Simulation summary

Calculations on CsCl-type TlI (Pm-3m) with r²SCAN+rVV10 yield a total spin moment per formula unit of 0.00 μB.
With DFT-r2SCAN, we obtain for Sc4AgS2 (Cmcm, orthorhombic) a magnetic moment of 0.00 μB/formula unit.
Calculations on SrCo6B4 (P6/mmm, hexagonal) with DFT-PBE (remark: another spin order may be lower) yield a total magnetic moment of 0.96 μB/formula unit.
Calculations on Cu2Sn3S7 (P63) with DFT-r2SCAN yield a magnetic moment of 0.00 μB/formula unit.
With OFR2, we obtain for SnB2VO6 (R-3, rhombohedral) (remark: other calculations of this phase find no net moment) a net magnetic moment per f.u. of 1.0 Bohr magnetons.
With DFT-HSE06, we obtain for STO (R3c, rhombohedral) a magnetic moment of 0.00 μB/formula unit.
With DFT-PBEsol, we obtain for MgCoIrSn (F-43m, cubic) a total moment μ_tot of 0.33 μB per formula unit.
Calculations on Nb36Ga17C18As (P-6m2) with DFT-PBEsol yield a net magnetic moment per f.u. of 0.00 Bohr magnetons.
Calculations on GdCu4Ga4Al4 (I4/mmm, tetragonal) with PBE+U yield a magnetic moment of 0.00 μB/formula unit.
Calculations on CeFeSi (P4/nmm) with DFT-PBE yield a total magnetic moment of 0.00 μB per formula unit.
With DFT-HSE06, we obtain for La2ZnO4 (P42/ncm, tetragonal) a net magnetic moment per f.u. of 0.00 Bohr magnetons.
With DFT-PBEsol, we obtain for Ir7Al (Fm-3m) a total magnetic moment of 0.00 μB per formula unit.